Computed values

We ran GGA-PBEsol on CSi$_4$ (C2/m, #12) and found that its cell volume (20 atoms) is 312.8 Å³ and its volume per atom is 15.64 Å³.

We ran r²SCAN on Li$_2$S$_3$W (R$\bar{3}$c, #167) and found that its cell volume (hexagonal axes, 36 atoms) is 548.0 Å³.

We ran GGA-PBE on B$_3$Nb$_3$Ni (Cmcm, #63) and found that its cell volume (28 atoms) is 316.4 Å³.

We ran r²SCAN on CsTe$_3$YZn (Cmcm, #63) and found that its cell volume (Z = 4) is 885.8 Å³.

We ran SevenNet-0 (machine-learned potential) on OSn$_2$Ti$_5$Zr (Cm, #8) and found that its cell volume (18 atoms) is 304.0 Å³.

When O$_8$Ta$_3$V (I$\bar{4}$2m, #121) is calculated with SevenNet-l3i5 (machine-learned potential), the cell volume (24 atoms) is 257.3 Å³.

When Cs$_6$FeGe$_2$O$_8$ (P$\bar{1}$, #2) is calculated with PBE+U, the cell volume (17 atoms) is 411.2 Å³.

We ran optB88-vdW on AlPt$_2$Y (R$\bar{3}$m, #166) and found that its cell volume (hexagonal axes, Z = 3) is 230.4 Å³.